DFT results

tetragonal Mg₂HgZn₂Se₅ [I-4m2] / r2SCAN meta-GGA / net moment 0.00 μB/formula unit
Ba2Ru2HgAs2 [P21/m] / r²SCAN+rVV10 / magnetic moment per formula unit 0.00 μB
monoclinic Y₃Ni₃Ga₈ [Cm] / r2SCAN meta-GGA / magnetic moment 0.00 μB/formula unit
U3Rh3Sb4 [I-43d] / DFT (PBE) / total magnetic moment 1.38 μB per formula unit
orthorhombic Rh₂NiSb [Pmmn] / r2SCAN meta-GGA / net moment per formula unit 0.91 μB
triclinic Ni₃Ir₂Zn [P-1] / r2SCAN meta-GGA / total spin moment 2.62 μB per formula unit
tetragonal HfCoNiSi₂ [I-4m2] / DFT (PBE) (remark: other calculations of this phase find no net moment) / total magnetic moment 0.79 μB/formula unit
tetragonal Zr₃Co₅B₂ [P4/mbm] / r2SCAN meta-GGA / total magnetic moment per formula unit 2.68 μB
CrTiN2 [R-3m] / r2SCAN meta-GGA / net moment 2.03 μB/formula unit
Rh3Zn4 [R-3] / r2SCAN meta-GGA / total magnetic moment 0.00 μB per formula unit
tetragonal Fe₂VF₆ [P4₂/mnm] / r²SCAN+rVV10 / total spin moment 0.00 μB/formula unit
cubic K₂CaF₄ [Fd-3m] / r²SCAN+rVV10 / net magnetic moment 0.00 μB/formula unit
tetragonal ZrMoO₄ [I4₁/amd] / vdW-DF-cx / magnetic moment 0.00 μB per formula unit
hexagonal BaThCl₆ [P-6] / r²SCAN+rVV10 / magnetic moment 0.00 μB per formula unit
orthorhombic TiCrAs₂ [Pmc2₁] / WC (remark: another spin order may be lower) / total magnetic moment 2.25 μB per formula unit
Ca4ZnGa3 [Pmm2] / r2SCAN meta-GGA / net magnetic moment 0.00 μB/formula unit